Calculated properties

Hf2NiZn3 in Pmm2 was studied in r2SCAN, where its width of the hyperbolic frequency range equals 0.00 eV and its average interband ε₂ between 800 and 2500 nm equals 34.